First-principles data

Crystal	Symmetry	Method	Formation energy per atom [eV/atom]
cubic ZnAu2Ag	Fm-3m, #225	PBEsol	-0.11